DFT results

According to r²SCAN, Ti2Co [I4/mmm, #139] has a G of 78.6 GPa, an elastic modulus of 198 GPa, a lateral contraction ratio ν of 0.26, a volumetric mass density of 5.93 g/cm3, a bulk modulus −V(∂P/∂V) of 138 GPa and an elastic anisotropy (universal index) of 0.15.
At the r²SCAN with HSE06 band edges level, an oxygen vacancy defect (v_O) in Ca2Al2Hf2O9 [Pbcn, #60] (8d site (0.01, 0.23, 0.93)) (remark: further charges may be stable) shows an emission linewidth at room temperature for hole capture by the 0 charge state of 0.72 eV.
At the BEEF-vdW level, Sr2CoZnO2S2 [P3m1, #156] shows a net spin moment of 0.38 Bohr magnetons per atom.
According to r²SCAN, Zr3TiN4 [R-3m, #166] has a volumetric mass density of 6.86 g/cm3, an energy relative to the most stable decomposition products of 48 meV atom⁻¹, an energy of cohesion of 7.02 eV atom⁻¹ and a N(E_F) of 0.34 per eV per atom.
According to r²SCAN shifted to the HSE06 gap, rhombohedral K2LiAlF6 [R-3m, #166] has a long-wavelength refractive index of 1.40, an optical dielectric constant of 1.97, a RI at 589 nm of 1.41, a static electronic birefringence of 0.001, a 589 nm birefringence of 0.001 and an Abbe coefficient of 140. As measured, K2LiAlF6 (phase not stated) has a refractive index of 1.39 (single crystal, at 589 nm, along c).
According to r²SCAN+rVV10, Si2Se3 [P-1, #2] has a volumetric mass density of 3.46 g/cm3, an energy relative to the most stable decomposition products of 10 meV atom⁻¹ and an energy of cohesion of 3.99 eV atom⁻¹.
At the GGA-PBEsol level, Sc3Te [Cmcm, #63] shows a volume per atom of 22.8 Å^3/atom.
According to r²SCAN+rVV10, Ti(0001) on Li2O(111) (antifluorite structure) has an interfacial separation of 2.51 Å.
According to r²SCAN with HSE06 band edges, a cadmium vacancy defect (v_Cd) in Suzuki phase Na6CdCl8 has a zero-phonon line energy E_ZPL for capture of an electron by the defect with charge -1 of 2.74 eV, an E_rel (e⁻ capture at q = -1) of 1.81 eV, a mean energy of the phonons coupled to electron capture by a center of charge -1 of 25 meV, a HR factor S, lower limit (e⁻ capture, charge state -1) of 71.5, a classical barrier for nonradiative electron capture in the -1 charge state of 0.12 eV and a peak photon energy emitted if electron capture by the -1 charge state is radiative of 0.94 eV.
According to r²SCAN, Sr4PdPt2 [Cm] has a Sr 4d contribution to N(E_F) in states per eV per Sr atom of 0.36, a Pd 4d contribution to N(E_F) in states per eV per Pd atom of 0.063 and a Pt 5d contribution to N(E_F) in states per eV per Pt atom of 0.10.
At the r²SCAN level, WMoCo [Fddd] shows a 5d orbital population per W atom (occupied states) of 4.9, a centroid of the occupied W 5d PDOS (E_F = 0) of -2.80 eV, a 4d orbital population per Mo atom (occupied states) of 5.2, a centroid of the occupied Mo 4d PDOS (E_F = 0) of -2.66 eV, a 3d orbital population per Co atom (occupied states) of 7.8 and a centroid of the occupied Co 3d PDOS (E_F = 0) of -2.52 eV.
According to HSEsol, EuZn3In [I4mm] has a minimum optical phonon frequency ω_min at the Γ point (imaginary modes negative) of 41.08 cm^-1.